At the r2SCAN+rVV10 level, rhombohedral ordered Sr0.625Ca0.375Te in R-3m (remark: without LO-TO splitting) shows a highest-frequency Γ mode without LO–TO splitting of 193 1/cm. At the r²SCAN level, orthorhombic ZrTi2Sb in Cmcm shows a compression modulus of 117 GPa. According to r²SCAN, the (100) surface of Tm3Al2 in P42/mnm (ending in half a plane of Tm over 2 Al) has an isotropic surface stress f (tensile positive) of 0.7 N/m. At the r2SCAN+rVV10 level, rhombohedral K2BaCdBr6 in R3 shows an E_hull of 82 meV atom⁻¹, a cohesive energy of 3.23 eV per atom and a density of 3.67 g cm⁻³.